Within r2SCAN+rVV10, CsZnAuS2 [Cmme] is found to have a unit cell volume of 512.2 Å³, a number of formula units Z of 4 and a volume per atom of 25.61 Å³.
YNiAl2 [Cmcm] was studied in HSE06, where its unit-cell volume equals 283.2 Å³ and its number of formula units Z equals 4.
Within r2SCAN+U, CoAuO2 [P6_3/mmc] is found to have a conventional cell volume of 87.84 Å³, a number of atoms in the cell of 8 and a volume per atom of 10.98 Å³.
Within GFN1-xTB (tight binding), In5NP4 [R3m] is found to have a cell volume V (hexagonal axes, Z = 3) of 744.2 Å³.
Within SevenNet-l3i5 (machine-learned potential), Ru6Pt6CuNi3 [Fmm2] is found to have a volume of the conventional unit cell of 889.5 Å³ and a number of formula units Z of 4.
TiPtNiZn [I-4m2] was studied in SevenNet-0 (machine-learned potential) (remark: doubtful: it relaxed to a cell whose proportions differ from the given one's by over 8%), where its conventional cell volume equals 111.9 Å³, its number of atoms in the cell equals 8 and its volume per atom equals 13.98 Å³.
Within r2SCAN, LiC2Se2 [C2/m] is found to have a unit cell volume of 422.7 Å³ and a number of formula units Z of 4.
Within MACE-MPA-0 (machine-learned potential), YNi3Cu2 [P6/mmm] is found to have a volume of the unit cell of 85.23 Å³ and a number of atoms in the cell of 6.
FrRb2VTe4 [I-42m] was studied in SOGGA11, where its unit cell volume equals 943.7 Å³ and its number of formula units Z equals 2.
Within PBEsol, Pt2AgAuGa4 [Pm] is found to have a unit cell volume (8 atoms) of 131.5 Å³ and a volume per atom of 16.43 Å³.
Sr2Fe2O5 [Fmmm] was studied in r2SCAN+U, where its unit cell volume equals 985.7 Å³ and its number of formula units Z equals 8.
Within r2SCAN+rVV10, CdMnTe2 [Pmc2_1] is found to have a volume of the unit cell (8 atoms) of 261.4 Å³ and a volume per atom of 32.68 Å³.
Within CAM-B3LYP, Hg3Mg3Se5Te [P3m1] is found to have a volume of the unit cell (12 atoms) of 348.1 Å³.
In5BP4Sb2 [Pm] was studied in PBEsol, where its unit cell volume (12 atoms) equals 304.3 Å³.
Within PBEsol, PdPt5Cu2 [I4/mmm] is found to have a volume of the unit cell of 225.1 Å³ and a number of atoms in the cell of 16.
Ti2MoN3 [I4/mmm] was studied in PET-OMAD-S (machine-learned potential), where its volume of the conventional unit cell equals 114.1 Å³ and its number of formula units Z equals 2.
L10 PdCu [P4/mmm] was studied in HISS+SOC, where its unit cell volume (2 atoms) equals 27.01 Å³.
Within r2SCAN, Sr2PtInO6 [Fm-3m] is found to have a volume of the unit cell (Z = 4) of 530.8 Å³.
Within r2SCAN, Y3RhAu [P2_1/c] is found to have a unit-cell volume of 505.4 Å³, a number of atoms in the cell of 20 and a volume per atom of 25.27 Å³.
beta′-molybdenum trioxide was studied in r2SCAN, where its cell volume V equals 428.8 Å³ and its number of formula units Z equals 8.
Tm2Mn12P7 [P-6] was studied in PBE, where its unit cell volume (21 atoms) equals 265.7 Å³.
RbPbP [P63mc] was studied in PET-MAD-S 1.6+D3(BJ) (machine-learned potential), where its cell volume (6 atoms) equals 194.8 Å³.
Within HISS+SOC, TaCu2 [P6_3/mmc] is found to have a volume of the unit cell of 83.26 Å³ and a number of atoms in the cell of 6.
Within r2SCAN, La2AgZn3Ge4 [P-4m2] is found to have a volume of the unit cell of 201.3 Å³ and a number of atoms in the cell of 10.
In5P2As3 [Cm] was studied in r2SCAN0, where its cell volume (20 atoms) equals 536.5 Å³.
RbMn2CrO6 [C2/m] was studied in r2SCAN, where its unit cell volume equals 481.6 Å³ and its number of atoms in the cell equals 40.
ZnSc2Hf [P4/mmm] was studied in r2SCAN+SOC, where its unit-cell volume equals 83.45 Å³, its number of formula units Z equals 1 and its volume per atom equals 20.86 Å³.
Within SevenNet-0 (machine-learned potential), NaCaAsO4 [I-4] is found to have a unit-cell volume of 257.1 Å³ and a number of formula units Z of 2.
Within r2SCAN+rVV10, RuPdAs6 [Pn-3] is found to have a unit cell volume of 619.2 Å³ and a number of atoms in the cell of 32.
Sb2OS2 (antimony oxysulfide) [C2/m] was studied in rev-vdW-DF2, where its volume of the conventional unit cell (Z = 4) equals 436.6 Å³.
Within PBEsol, NiBe2 [I4/mmm] is found to have a volume of the unit cell of 50.46 Å³ and a number of formula units Z of 2.
Within r2SCAN, LiAg2TaSe4 [Ima2] is found to have a cell volume V (32 atoms) of 869.0 Å³.